PdMg$_{2}$CaBa (P4/mmm, #123)
functional: DFT-r2SCAN
μ_0M_s: 0.061 T
spin polarisation at the Fermi level: 6 %

Ta$_{2}$Ti$_{2}$Cu$_{3}$O$_{12}$ (C2/m, #12)
functional: DFT-r2SCAN
remark: has imaginary modes; without LO-TO splitting
highest phonon wavenumber at q = 0 (without LO–TO splitting): 840 cm^-1

Zn(NO$_{3}$)$_{2}$·2H$_{2}$O (P2$_{1}$/c, #14), mobile electrons
functional: r²SCAN with spin–orbit coupling
remark: The electrons are so heavy that they may hop rather than move in bands, which the calculation assumes
Seebeck coefficient (1e+18 cm⁻³ doping, 900 K): -825 μV/K
Seebeck coefficient (1e+19 cm⁻³ doping, 900 K): -626 μV/K
Seebeck coefficient (1e+20 cm⁻³ doping, 900 K): -428 μV/K
Seebeck coefficient (1e+21 cm⁻³ doping, 900 K): -226 μV/K

Tl$_{3}$BSe$_{3}$ (P2$_{1}$/m, #11)
functional: r²SCAN+rVV10 and r²SCAN
effective longitudinal optical phonon frequency: 13 meV

La$_{2}$CaSe$_{3}$(10$\bar{1}$0) (P$\bar{3}$m1, #164), Se (out of LaSe) termination above La (out of LaSe) and CaSe
functional: r²SCAN+rVV10
mean in-plane tensile surface stress: 0.4 N/m

PbTiO$_{3}$/Ba$_{x}$Sr$_{1-x}$TiO$_{3}$ (x = 0.5) heterojunction grown on SrTiO$_{3}$(001)
functional: a dielectric-dependent hybrid with spin–orbit coupling
remark: this method failed a lab check: barrier for electrons
conduction band offset of the second layer with respect to the first layer: 0.016 eV

Sn$_{2}$CuAgSe$_{4}$ (Fmm2, #42)
functional: r²SCAN+rVV10
total DOS at the Fermi energy calculated with SOC: 0.19 per eV per atom

La3Rh4Ga4 (C2/m)
functional: DFT-r2SCAN
n(Ga 4s) per atom summed over filled states: 1.2
gallium 4s band centre (filled states only, Fermi level at zero): -6.65 eV
n(Ga 4p) per atom summed over filled states: 1.9
gallium 4p band centre (filled states only, Fermi level at zero): -2.67 eV

Ti$_{3}$HfO$_{8}$ (C2/m, #12)
functional: HSE03
theoretical lowest direct bandgap: 3.129 eV

Y5Si2Bi (I4/mcm)
functional: DFT-r2SCAN
total m$_{s}$ (with SOC): 1.93 μB per formula unit

LiScO$_{2}$ (lithium scandium oxide) (I4$_{1}$/amd, #141), carbon replacing oxygen (C$_\text{O}$)
functional: r²SCAN with HSE06 band edges
free-to-bound emission linewidth at room temperature (electron capture in charge state +4): 0.86 eV

HfTiZr$_{2}$O$_{8}$ (C222, #21)
functional: r²SCAN0
theoretical band gap: 5.71 eV

SrMgAgGa2 (Imm2)
functional: DFT-r2SCAN
average Bader charge of Sr: 1.37 e
average Bader charge of Mg: 1.45 e
average Bader charge of Ag: -1.21 e
average Bader charge of Ga: -0.81 e

Cr$_{3}$SbP$_{4}$O$_{16}$ (Pm, #6)
functional: r²SCAN+U
C44: 48.4 GPa
C55: 40.5 GPa
C66: 42.9 GPa
C15: 7.7 GPa
C25: -16.3 GPa
C35: 35.6 GPa

Cs2KVF6 (R-3m)
functional: r²SCAN+U
root mean square atomic displacement (F, ∥ c, 298 K): 0.152 angstrom
rms vibrational amplitude of fluorine in a direction perpendicular to c at 298 K: 0.148 angstrom

TiNiC (P-62m)
functional: DFT-r2SCAN
reflectivity (450 nm): 47 %
reflectivity (550 nm): 43 %
reflectivity (633 nm): 50 %
reflectivity (650 nm): 51 %